PBEsol predicts that VCuPd2 intermetallic in I-4m2, no. 119 (remark: without LO-TO splitting) has a highest optical phonon frequency at Γ of 236 cm-1.

PBEsol+DMFT gives L10 CoPt in P4/mmm (+3.38% shear strain between [100] and [001]) a largest long-lived d-shell local moment in the paramagnetic state of 1.397 Bohr magnetons, a maximum short-time (τ = 0) d-shell moment of 1.846 Bohr magnetons and a mass enhancement m*/m of 3.221.

r²SCAN predicts that HfPdAgAl intermetallic in F-43m, no. 216 (pressure: 20 GPa) has a minimum optical phonon frequency ω_min at the Γ point (imaginary modes negative) of 133.2 cm-1.

r²SCAN gives CmHPo in P-6m2, no. 187 an in-plane (ab) electron effective mass of 0.45 m_e and an effective mass of electrons along the crystallographic c axis of 1.1 m_e.

r²SCAN gives MgHfZr intermetallic in I4mm, no. 107 an ε′(633 nm) of -0.79 and an imaginary part of the dielectric constant at a wavelength of 633 nm of 28.

r²SCAN predicts that the (001) surface of titanium selenide TiSe in Pnma, no. 62 (Se termination above Ti) has a surface energy of 0.98 J/m2.

r²SCAN gives SrAg2GaAl in P4/nmm a Sr 4d PDOS at EF (states/eV/Sr atom) of 0.61, an Ag 4d PDOS at EF (states/eV/Ag atom) of 0.073, a Ga 4s PDOS at EF (states/eV/Ga atom) of 0.060, a Ga 4p PDOS at EF (states/eV/Ga atom) of 0.59 and an Al 3p PDOS at EF (states/eV/Al atom) of 0.77.

r²SCAN predicts that Y5Rh4In intermetallic in P4/mmm, no. 123 has an imaginary dielectric function ε2 (interband only) at 3 eV of 11 and an imaginary dielectric function ε2 (interband only) at 5 eV of 8.7.

r²SCAN predicts that F2La2OSe in R-3m, no. 166 has an average frequency weighted by the La partial VDOS of 132 cm-1, an average frequency weighted by the O partial VDOS of 327 cm-1, an average frequency weighted by the Se partial VDOS of 131 cm-1 and an average frequency weighted by the F partial VDOS of 271 cm-1.

r2SCAN+DMFT at 600 K with a fixed double counting gives Co4Pd6Pt4Be in I4/mmm (double counting: fixed, bands: r2scan, kelvin: 600) a magnetic-ion character at the poorer band edge in DMFT, set to 0 if gapless or if a wide band determines the gap of 0.00 %.

r²SCAN gives Ta4Fe2C in Fd-3m a first-neighbor distance r(Ta–C) of 2.19 Å and a first-neighbor distance r(Ta–Fe) of 2.53 Å.

r²SCAN predicts that MgZr2Pt intermetallic in P4mm, no. 99 has a bulk modulus of 98 GPa.

r²SCAN gives the lutetium copper oxide LuCu2O4 in C2/c, no. 15 (T/K = 300) an a-axis lattice thermal conductivity of 14 W m⁻¹ K⁻¹, a lattice thermal conductivity along [010] of 14 W m⁻¹ K⁻¹ and a κL,c of 15 W m⁻¹ K⁻¹.

r2SCAN + spin-orbit coupling gives CrFe4 in Fmmm a spin magnetization of 1.90 T.

r2SCAN+U+rVV10 predicts that Ni(BF4)F in I-4 has a G-modulus of 22 GPa and a modulus of elasticity in tension of 52 GPa.

HSE06 predicts that MgS3Se3Zn5 in P3m1, no. 156 ((0001) in-plane biaxial strain of +1.2%) has a theoretical smallest valence-to-conduction band gap at the same k-point of 2.781 eV.